{"formula": "FeRhCu2", "sg": "I-4m2", "xc": "DFT (PBEsol)", "elastic constant C12 [GPa]": 162.8, "elastic constant C13 [GPa]": 172.2, "elastic constant C33 [GPa]": 267.2, "elastic constant C44 [GPa]": 105.1, "largest spin moment on one atom [μB]": 2.908, "Poisson's ratio (Hill average)": 0.334}
{"formula": "Ni2Pt", "sg": "P-3m1", "xc": "DFT (PBEsol)", "elastic constant C12 [GPa]": 178.6, "elastic constant C13 [GPa]": 146.7, "elastic constant C33 [GPa]": 395.2, "elastic constant C44 [GPa]": 92.12, "largest spin moment on one atom [μB]": 0.713, "Poisson's ratio (Hill average)": 0.308}